{"compound": "orthorhombic Pd-Au-Sn compound PdAuSn8", "space_group": "C222", "method": "SevenNet-0 (machine-learned potential)", "cell volume V [Å³]": 512.7, "number of atoms in the cell": 20}
{"compound": "monoclinic SiSeS", "space_group": "P21/c", "method": "r2SCAN+D4", "cell volume V (Z = 4) [Å³]": 303.5}
{"compound": "rhombohedral Y8C3NSe3", "space_group": "R-3m", "method": "r²SCAN", "cell volume V (hexagonal axes) [Å³]": 931.5, "number of atoms in the cell": 45, "volume per atom [Å³]": 20.70}
{"compound": "hexagonal Ho-Pd-In compound HoPdIn", "space_group": "P-62m", "method": "r²SCAN", "cell volume V [Å³]": 192.2, "number of atoms in the cell": 9}